Calculated properties

1. Cu3TaSe3S (R3m, no. 160): ensemble Monte Carlo (on r2SCAN's valleys corrected by HSE06) electron peak velocity v_peak 0.34 10⁷ cm/s, E-field to attain 90% of max. electron velocity 93 kV/cm, longitudinal electron mobility (∥ E, Monte Carlo) 62 cm²/Vs, average carrier energy for electrons under a 100 kV/cm applied field 0.082 eV, average electron transit velocity for the first 50 nm traveled in a 100 kV/cm field 0.32 10⁷ cm/s, electron drift velocity at 100 kV/cm 0.31 10⁷ cm/s
2. AgCdAlTe3 (C222_1, no. 20), bands: hse06, direction: fastest, kelvin: 300, field: 20, length: 50: ensemble Monte Carlo (on r2SCAN's valleys corrected by HSE06) electron peak velocity v_peak 1.50 10⁷ cm/s, E-field to attain 90% of max. electron velocity 12 kV/cm, electron peak-velocity field 16 kV/cm, electron drift velocity reduction from E_peak to 2E_peak 36 %, electron drift velocity at 20 kV/cm 1.383 10⁷ cm/s, average carrier energy for electrons under a 20 kV/cm applied field 0.363 eV